## InMn2N (P6_3/mmc)
r2SCAN results
conventional cell volume (Z = 2): 115.4 Å³

## RbKH2 (R-3m)
r2SCAN results
conventional cell volume (hexagonal axes): 297.6 Å³
number of formula units Z: 3

## InAlSc4N6 (Cmmm)
HSE06 results
conventional cell volume (Z = 2): 265.9 Å³

## Co3YO6 (P2_1/c)
r2SCAN results
conventional cell volume (Z = 8): 765.6 Å³

## Al2GaP2Sb (P3m1)
MS2 results
conventional cell volume: 139.7 Å³
number of atoms in the cell: 6

## ordered ZnSe0.75Te0.25 (Pmm2)
rVV10 results
conventional cell volume (8 atoms): 195.0 Å³
volume per atom: 24.37 Å³

## Au2AgSb2Sn (P-4m2)
PET-OMat-S (machine-learned potential) results
conventional cell volume (6 atoms): 149.1 Å³

## Ag6Ga (C2/m)
SG4 results
conventional cell volume: 231.1 Å³
number of formula units Z: 2

## CrK3S4 (Fmm2)
r²SCAN+rVV10 results
conventional cell volume (32 atoms): 857.9 Å³
volume per atom: 26.81 Å³

## cubic Rb3Sb (Fm-3m)
PBEsol+D3(BJ) results
conventional cell volume (Z = 4): 611.7 Å³

## In2GaAsPSb (Cm)
PET-MAD-S 1.6 (machine-learned potential) results
conventional cell volume: 329.3 Å³
number of formula units Z: 2

## BiPd3As (Immm)
r2SCAN results
conventional cell volume (20 atoms): 374.2 Å³

## WAlO4 (C2/m)
r2SCAN results
conventional cell volume: 237.4 Å³
number of atoms in the cell: 24
volume per atom: 9.890 Å³

## GaAuCa4 (P4/mmm)
r2SCAN results
conventional cell volume: 179.6 Å³
number of formula units Z: 1
volume per atom: 29.93 Å³

## H2O (P4_2nm)
LDA results
conventional cell volume: 31.48 Å³
number of atoms in the cell: 6
volume per atom: 5.247 Å³

## SbPTeSe2 (Cm)
r²SCAN+D3(BJ) results
conventional cell volume (20 atoms): 550.5 Å³

## ordered Na0.5Li0.5Cl (P4/mmm)
PBEsol results
conventional cell volume: 77.79 Å³
number of atoms in the cell: 4

## GaSiO3 (P-31m)
PBEsol+D3(BJ) results
conventional cell volume: 113.9 Å³
number of formula units Z: 2
volume per atom: 11.39 Å³

## cubic double perovskite TaAlSr2O6
HSE06 results
conventional cell volume: 470.8 Å³
number of atoms in the cell: 40

## Cd4MgTbLi (I-4m2)
r2SCAN results
conventional cell volume: 299.6 Å³
number of atoms in the cell: 14

## Ti3TaO (Pm-3m)
PBEsol results
conventional cell volume: 70.16 Å³
number of formula units Z: 1

## PbSnAu2Li4 (R3m)
PBEsol results
conventional cell volume (hexagonal axes, 24 atoms): 421.3 Å³

## Sc2YN3 (P-3m1)
PET-OMat-S (machine-learned potential) results
conventional cell volume (6 atoms): 75.48 Å³

## Mo2Pt3Pd (Pmm2)
PBEsol results
conventional cell volume (Z = 1): 88.52 Å³